With r²SCAN, we obtain for K5Nb(CN)8 in P31m a unit cell volume (Z = 1) of 464.9 Å³.
With GGA-PBEsol, we obtain for hexagonal Zr3Os3BP2 in P-62m, No. 189 a cell volume V of 130.1 Å³ and a number of atoms in the cell of 9.
Calculations on Cu2ZnTcO6 in P1 with r²SCAN yield a unit cell volume (Z = 1) of 142.4 Å³ and a volume per atom of 14.24 Å³.
With GGA-PBEsol, we obtain for fcc copper a conventional cell volume (4 atoms) of 45.35 Å³.
With GGA-PBEsol, we obtain for orthorhombic SnGeN2 in Ima2, No. 46 a conventional cell volume (16 atoms) of 221.1 Å³.
Calculations on trigonal Cd2HgTe3 in P3m1, No. 156 with Stillinger-Weber (force field) yield a unit-cell volume (Z = 1) of 203.3 Å³ and a volume per atom of 33.89 Å³.
With r²SCAN, we obtain for Rb2CaO2 in Ibam a volume of the conventional unit cell of 442.8 Å³ and a number of atoms in the cell of 20.
With GGA-PBEsol, we obtain for hcp yttrium in P63/mmc, No. 194 a unit cell volume of 62.75 Å³ and a number of atoms in the cell of 2.
With MACE-MPA-0 (machine-learned potential), we obtain for orthorhombic K2SnGeTe4 in Fmm2, No. 42 a cell volume V of 1447 Å³, a number of formula units Z of 4 and a volume per atom of 45.23 Å³.
Calculations on orthorhombic Ag2Bi2SeSF4 in Amm2, No. 38 with DFT-LDA (remark: doubtful: it relaxed to a cell whose proportions differ from the given one's by over 8%) yield a unit cell volume (Z = 2) of 390.0 Å³.
Calculations on monoclinic SiGe5O12 in Cm, No. 8 with MACE-MPA-0 (machine-learned potential) yield a unit cell volume (Z = 2) of 547.1 Å³.
Calculations on tetragonal MgZr2Ti in P4/mmm, No. 123 with optB88-vdW yield a cell volume V of 85.42 Å³ and a number of atoms in the cell of 4.
With PET-OMat-S (machine-learned potential), we obtain for Fe2As in P4/nmm a conventional cell volume of 80.21 Å³ and a number of formula units Z of 2.
With r²SCAN, we obtain for TaNbNi in P4/nmm a volume of the unit cell (Z = 2) of 92.78 Å³.
Calculations on tetragonal Mo8SiGe3 in P422, No. 89 with AM05 yield a volume of the conventional unit cell of 177.4 Å³ and a number of atoms in the cell of 12.
With DFT-LDA, we obtain for ZrNb5C4 in C2/m a conventional cell volume of 259.4 Å³ and a number of atoms in the cell of 20.